DFT results

pyrite-type NiS2 (Pa-3, #205), double counting: fixed, kelvin: 600
functional: PBEsol+DMFT at 600 K with a fixed double counting, paramagnetic
mass enhancement by DMFT: 1.90
electronic heat capacity coefficient γ by DMFT, per formula unit: 8.8 mJ/(mol K²)
paramagnet's largest lasting local moment along one axis by DMFT: 0.50 μB
largest instantaneous local moment along one axis by DMFT: 1.14 μB